We ran DFT (r2SCAN) on WO3 in P-421m (-1.5% biaxial strain in the (100) plane) and found that its average in-plane stress (σxx + σyy)/2 (tensile > 0) is -0.678 GPa.

When Cr₃Ge in Fm-3m (+1% biaxial strain in the (111) plane, other dimensions held) is calculated with DFT (r2SCAN), the average in-plane stress (σxx + σyy)/2 (tensile > 0) is 2.649 GPa.

When cobalt phosphoselenide in P2₁/c (+2.4% biaxial strain in the (100) plane) is calculated with DFT (PBEsol), the average in-plane stress (σxx + σyy)/2 (tensile > 0) is 8.147 GPa.